Calculated properties

compound  symmetry  theory  remark  result
SrSbO3  C2/m  r2SCAN  -  cell volume (20 atoms) 286.6 Å³
AlAs4In2Sb  No. 160  PBEsol  -  cell volume V (hexagonal axes, 24 atoms) 662.9 Å³; volume per atom 27.62 Å³
AgFeS2  P63/mmc  PBEsol  -  unit cell volume 131.7 Å³; number of formula units Z 2
MoNb2Ti  No. 225  r2SCAN  -  volume of the unit cell 271.2 Å³; number of atoms in the cell 16
Cl2HK3  No. 164  PET-MAD-S 1.6+D3(BJ) (machine-learned potential)  -  unit-cell volume (Z = 1) 166.5 Å³
GeOsRe4Tc4  No. 38  r2SCAN  -  volume of the unit cell 287.2 Å³; number of formula units Z 2
AsHgI3Zn2  No. 6  r2SCAN  -  cell volume (Z = 1) 243.9 Å³
CaS2Sn  No. 59  vdW-DF-cx  -  volume of the unit cell (Z = 2) 188.6 Å³
Zr3WO8  P-4m2  LDA  -  conventional cell volume (12 atoms) 124.7 Å³
Ca3F2Pb  No. 63  r2SCAN  -  unit-cell volume (24 atoms) 555.4 Å³
In3Al2GaN6  Cm  PBEsol  -  unit cell volume 311.5 Å³; number of atoms in the cell 24
GaIn2N4Sc  No. 8  LDA  -  unit-cell volume 221.5 Å³; number of formula units Z 2; volume per atom 13.84 Å³
NaLiO2  P63/mmc  PBEsol  -  unit cell volume 82.65 Å³; number of atoms in the cell 8
GaGeSr6  No. 148  r2SCAN  -  cell volume (hexagonal axes, Z = 3) 1156 Å³; volume per atom 48.17 Å³
Co4FeSi3  No. 65  LDA  doubtful  cell volume V (16 atoms) 160.3 Å³; volume per atom 10.02 Å³
B4 MgSe  -  PBEsol  -  unit cell volume 104.6 Å³; number of atoms in the cell 4
AgAl5S8  F-43m  PET-OMat-S+D3(BJ) (machine-learned potential)  -  conventional cell volume (56 atoms) 1018 Å³; volume per atom 18.18 Å³
Re3C  P-3m1  r2SCAN  -  cell volume V (Z = 2) 98.72 Å³; volume per atom 12.34 Å³
Rb4STe  R-3m  PET-OMat-S (machine-learned potential)  -  volume of the unit cell (hexagonal axes) 833.6 Å³; number of formula units Z 3
O3SrTc  No. 36  HSE06  -  unit-cell volume 1004 Å³; number of formula units Z 16
Ca2GeIr2  No. 71  r2SCAN  -  volume of the unit cell 203.9 Å³; number of formula units Z 2; volume per atom 20.39 Å³
ZnPbSSe  P3m1  rev-vdW-DF2  -  cell volume V 113.4 Å³; number of formula units Z 1
MnB4  P21/c  LDA  -  volume of the unit cell (20 atoms) 138.2 Å³; volume per atom 6.910 Å³
AlC2Nb  No. 156  PBE  -  conventional cell volume 50.06 Å³; number of formula units Z 1